Computed values

| Formula | Symmetry | experiment | Method | Result |
|---|---|---|---|---|
| Li3RuRh | #160 | - | r²SCAN | crystallographic density Dx 5.33 g/cm^3; cohesion energy 3.28 eV atom⁻¹; D(EF) 0.56 per eV per atom |
| TaW3IrC4 | #186 | - | r²SCAN | crystallographic density Dx 16.11 g/cm^3; formation energy with respect to competing phases 234 meV atom⁻¹; cohesion energy 7.81 eV atom⁻¹; D(EF) 0.31 per eV per atom |
| Co2TiO4 | R3m | Co2TiO4 (spinel, Fd-3m): density = 5.07 g/cm³ (X-ray density) | r2SCAN+U+rVV10 | crystallographic density Dx 5.08 g/cm^3; formation energy with respect to competing phases 43 meV atom⁻¹ |
| Ta3BeB5 | #189 | - | r²SCAN | crystallographic density Dx 11.98 g/cm^3; cohesion energy 7.24 eV atom⁻¹; D(EF) 0.20 per eV per atom |